[r²SCAN] K2NaZnB5O10 in No. 15: convex hull distance ΔE_hull = 1 meV atom⁻¹, cohesive energy (E_coh) = 5.79 eV atom⁻¹, crystallographic density Dx = 2.58 g/cc [observed: density = 2.663 g/cm³ (monoclinic, single crystal, calculated from X-ray cell, X-ray diffraction)]
[PET-OMAD-S+D3(BJ) (machine-learned potential)] Au4ZrS4 (gold zirconium sulfide) in No. 121: heat of formation = -0.31 eV atom⁻¹
[r²SCAN+rVV10] monoclinic CaGa4O7 (110) covered by tetragonal Hf5Te4 (110): shortest interatomic distance across the interface = 1.97 Å, potential step due to the interface dipole = -0.179 eV
[r²SCAN] PdIn6Sn2 in Amm2: N(EF) = 0.43 per eV per atom
[HSE06+SOC] 6R-CaGe2: 300 K intrinsic carrier concentration = 2.3e+20 per cm³, 600 K intrinsic carrier concentration = 2.5e+20 per cm³, 900 K intrinsic carrier concentration = 2.8e+20 per cm³
[r²SCAN] YbZr2H7 in I4mm: ρλ figure of merit along the worst transport axis = 414 ×10⁻¹⁶ Ω m²
[HSE] Ti3Mo3C4N2 in No. 99: atomic volume = 9.9 Å³ per atom
[PET-OMAD-S (machine-learned potential)] CaMg5N2Bi2 in I4/mmm: bulk modulus = 71 GPa
[r²SCAN] Ca4Ni4Sn3 intermetallic in No. 63: D(EF) with spin-orbit interaction = 0.49 per eV per atom
[r²SCAN] Rh8Zn5B4 (rhodium zinc boride) in No. 65, Rh–Zn antisite pair, charge: 0: antisite pair formation energy (nearby sites) = 2.22 eV
[r²SCAN+U] Y2CuFeO6 (yttrium copper iron oxide) in No. 14, (11-3) surface, O termination above 3 O: occupied surface-state level above the bulk VBM = 0.26 eV, depth of empty surface states below the conduction band minimum = 0.11 eV, direction-averaged surface stress (tensile positive) = 2.4 N/m
[r²SCAN+rVV10] amorphous Si95Al5 oxynitride with 44% N (remark: a learned potential made the glass; this method failed its lab check; its conductivities tend to be low): Allen–Feldman thermal conductivity κAF at room temperature = 1.08 W/(m·K), thermal diffusivity κ/(ρc) at room temperature = 0.575 mm²/s